{"compound": "In₂NiPd₉", "space_group": "#123", "system": "copper incorporated on the palladium sublattice (CuPd) (site 3 of 4), 1 out of 18", "method": "hybrid DFT (HSE06)", "density of states within about 0.4 eV of the Fermi energy [states/eV per atom]": 0.431}
{"compound": "RhCoBaAs₂", "space_group": "#119", "method": "DFT (PBEsol)", "density of states within about 0.4 eV of the Fermi energy [states/eV per atom]": 0.764}
{"compound": "Al₆CoRh₂Ru₃", "space_group": "#12", "system": "palladium incorporated on the ruthenium sublattice (PdRu) (site 1 of 2), 1 out of 6", "method": "SOGGA", "density of states within about 0.4 eV of the Fermi energy [states/eV per atom]": 0.316}
{"compound": "VPd", "space_group": "P2/m", "method": "DFT (PBEsol)", "remark": "doubtful: the cells may differ in a second way, such as a distortion that only some of them made, so their differences needn't come from the stated change", "density of states within about 0.4 eV of the Fermi energy [states/eV per atom]": 0.993, "maximum phonon frequency at Γ (simulation cell) [1/cm]": 261.8}
{"compound": "GeSi3C3Sn", "space_group": "P1", "system": "P substituting for C (site 6 of 6), 1 in 12", "method": "r2SCAN+SOC", "density of states within about 0.4 eV of the Fermi energy [states/eV per atom]": 0.158}
{"compound": "Bi₃GaAg₃S₈", "space_group": "#166", "system": "neutral gallium self-interstitial (Gaᵢ), calculated in a cell of 30 atoms", "method": "DFT (PBEsol)", "density of states within about 0.4 eV of the Fermi energy [states/eV per atom]": 0.110}
{"compound": "ordered Hf₀.₂₅Zr₀.₂₅Ti₁.₅Mn", "space_group": "#139", "system": "at 5 GPa", "method": "DFT (PBEsol)", "remark": "doubtful: the average over energy may be far from the value at the Fermi level itself, and can even change the other way", "density of states within about 0.4 eV of the Fermi energy [states/eV per atom]": 1.190}
{"compound": "CaBa₅", "space_group": "#123", "method": "HISS", "density of states within about 0.4 eV of the Fermi energy [states/eV per atom]": 1.231}
{"compound": "VSi2", "space_group": "P3212", "system": "Co substituting for Si, 1 in 18", "method": "DFT (PBEsol)", "density of states within about 0.4 eV of the Fermi energy [states/eV per atom]": 0.565}
{"compound": "NiY", "space_group": "#194", "method": "rev-vdW-DF2", "density of states within about 0.4 eV of the Fermi energy [states/eV per atom]": 0.680}
{"compound": "Fe3Co2Pt3Ni4", "space_group": "Pm", "system": "neutral Ni vacancy (next to 3 Co, 4 Fe, 3 Ni and 2 Pt), 24-atom cell", "method": "DFT (PBEsol)", "density of states within about 0.4 eV of the Fermi energy [states/eV per atom]": 0.907, "spin polarization near the Fermi level [%]": -43.84, "M_tot per cell [μ_B]": 30.52, "max. atomic spin moment ms [μ_B]": 2.927}
{"compound": "triclinic WCuO₄", "space_group": "#2", "system": "+1.2% (001) biaxial strain", "method": "DFT (PBEsol)", "density of states within about 0.4 eV of the Fermi energy [states/eV per atom]": 0.390, "strain energy Es [meV/atom]": 1.917, "half-trace of the in-plane stress tensor (compression negative) [GPa]": 2.552}
{"compound": "Cr₂SrBa₂O₈", "space_group": "#160", "method": "DFT (r2SCAN)", "density of states within about 0.4 eV of the Fermi energy [states/eV per atom]": 0.390, "spin polarization near the Fermi level [%]": 100, "max. atomic spin moment ms [μ_B]": 0.908}
{"compound": "Y3Fe7Si2", "space_group": "C2/m", "system": "neutral Fe-on-Y antisite (16-fold site), 36-atom cell", "method": "hybrid DFT (HSE06)", "density of states within about 0.4 eV of the Fermi energy [states/eV per atom]": 0.332, "spin polarization near the Fermi level [%]": -14.49, "M_tot per cell [μ_B]": 47.66, "max. atomic spin moment ms [μ_B]": 3.302}
{"compound": "AlNi₃Ca₂Si₄", "space_group": "#115", "method": "DFT (r2SCAN)", "density of states within about 0.4 eV of the Fermi energy [states/eV per atom]": 0.386}
{"compound": "Ca3Ru4Ga4", "space_group": "I-43m", "system": "neutral Ca-on-Ru antisite, 33-atom cell", "method": "MS-PBEl", "density of states within about 0.4 eV of the Fermi energy [states/eV per atom]": 0.606}